{"compound": "LuLiO2", "space_group": "I41/amd", "method": "DFT (r2SCAN)", "volume of the conventional unit cell [Å³]": 190.1, "number of formula units Z": 4}
{"compound": "Ga3CdCa", "space_group": "F222", "method": "HISS", "volume of the conventional unit cell (20 atoms) [Å³]": 420.1}
{"compound": "V19TiO20", "space_group": "I4", "method": "r2SCAN+U", "volume of the conventional unit cell (80 atoms) [Å³]": 812.8}
{"compound": "Nb2BAs", "space_group": "P63/mmc", "method": "DFT (r2SCAN)", "volume of the conventional unit cell [Å³]": 119.0, "number of atoms in the cell": 8}
{"compound": "ordered Sn0.1Ge0.9", "space_group": "Imm2", "method": "PET-OMat-S (machine-learned potential)", "volume of the conventional unit cell [Å³]": 502.9, "number of atoms in the cell": 20}
{"compound": "FeZnO2", "space_group": "Pca21", "method": "r2SCAN+U", "volume of the conventional unit cell (16 atoms) [Å³]": 194.1}
{"compound": "Al3GaLa4", "space_group": "Pmm2", "method": "DFT (r2SCAN)", "volume of the conventional unit cell [Å³]": 235.1, "number of formula units Z": 1}
{"compound": "Mg6S2Se3Te", "space_group": "P3m1", "method": "DFT (r2SCAN)", "volume of the conventional unit cell [Å³]": 312.6, "number of atoms in the cell": 12}